Calculations on AlSrSiH [No. 156] with MACE-MPA-0 (machine-learned potential) yield a unit cell volume (4 atoms) of 75.59 Å³.
Calculations on ordered KBa0.5Sr0.5I3 [No. 12] with r2SCAN+rVV10+SOC yield a volume of the unit cell of 891.3 Å³ and a number of atoms in the cell of 20.
Calculations on YAlO3 [R-3c] with r²SCAN yield a volume of the conventional unit cell (hexagonal axes) of 302.9 Å³ and a number of atoms in the cell of 30.
With EAM (force field), we obtain for PtPdFe2 [No. 119] a volume of the unit cell (Z = 2) of 103.4 Å³.
With EAM (force field), we obtain for Cu7Ag3 [No. 123] (remark: doubtful: it relaxed to a cell whose proportions differ from the given one's by over 8%) a volume of the conventional unit cell (Z = 1) of 134.2 Å³.
With r²SCAN, we obtain for ReCu3Nd4O12 [No. 59] a cell volume (Z = 2) of 578.0 Å³ and a volume per atom of 14.45 Å³.
With SevenNet-l3i5 (machine-learned potential), we obtain for Ni2Ru3CoSi3 [No. 119] a unit cell volume (Z = 2) of 246.2 Å³.
Calculations on CuS (cupric sulfide) [No. 216] with PET-MAD-S 1.6 (machine-learned potential) yield a unit cell volume of 137.8 Å³, a number of formula units Z of 4 and a volume per atom of 17.23 Å³.